First-principles data

| Crystal | Symmetry | Theory | Result |
|---|---|---|---|
| GaCu5 | P-62m | r²SCAN | unit cell volume (6 atoms) 71.28 Å³; volume per atom 11.88 Å³ |
| PtK2O2 | Cmc21 | r²SCAN | unit cell volume 335.0 Å³; number of atoms in the cell 20 |
| Fe7Nb4Si | P-3m1 | r²SCAN+rVV10 | unit cell volume 160.9 Å³; number of atoms in the cell 12 |
| Mg2CsSe2Br | Pmc21 | r²SCANh | unit cell volume 379.6 Å³; number of atoms in the cell 12 |